DFT results

r2SCAN+rVV10 run on chalcopyrite As₂BeSn finished: total spin moment per formula unit = 0.00 μB
r2SCAN run on CeZn2GaAl in Imm2 (remark: another spin order may be lower) finished: total spin moment per formula unit = 0.97 μB
r2SCAN run on Mg₃O₆Te in P2₁/c, No. 14 finished: net magnetic moment = 0.00 μB/formula unit
r2SCAN+rVV10 run on AsBa₂Fr₂P in P4mm, No. 99 finished: magnetic moment = 0.00 μB/formula unit
AM05 run on D03 Fe₃Ga in Fm-3m, No. 225 finished: total magnetic moment = 5.94 μB per formula unit
r2SCAN+U run on O₁₁Ti₈ in Cm, No. 8 finished: magnetic moment = 0.00 μB per formula unit
r2SCAN+D4 run on GeNb3Te6 in Pnma (remark: the magnetic order is undecided) finished: total spin moment per formula unit = 0.00 μB
AM05 run on Co₈Sn in I4/mmm, No. 139 finished: magnetic moment = 11.69 μB/formula unit
r2SCAN+rVV10 run on GeHfO₆Zn₂ in P2₁/c, No. 14 finished: net magnetic moment = 0.00 μB per formula unit
HSE06 run on KMoO₆Ta in P2, No. 3 finished: total spin moment per formula unit = 0.00 μB
r2SCAN+rVV10 run on Bi₃CaEuLi₅ in I4mm, No. 107 finished: total spin moment = 0.00 μB/formula unit
r2SCAN+rVV10 run on Ga5BiP4 in Pca21 finished: magnetic moment per formula unit = 0.00 μB